Calculated properties

- hexagonal calcium zinc silicide (CaZnSi) [P63/mmc]: DFT-r2SCAN current spin polarisation (positive for majority spin) 0.00 %, smallest principal plasma frequency 1.22 eV, highest Drude plasma frequency along any direction 1.67 eV, bulk resistivity times mean free path, ρ0λ 92.3 10⁻¹⁶ Ω m², best-axis resistivity scaling figure of merit ρ0 × λ 91.5 10⁻¹⁶ Ω m², ρ0λ along the worst transport axis 94.0 10⁻¹⁶ Ω m²